r²SCAN predicts that (Be, S)-codoped BAs (10^19.6 and 10^18.6 cm⁻³, respectively) grown at 900 °C with anion share 0.5 under a hydrogen partial pressure of 10^−1 bar and post-annealed at 700 °C (remark: in holes, at the solubility limit; an upper limit) has a log10 of the doping limit per cm³ of 0.0000.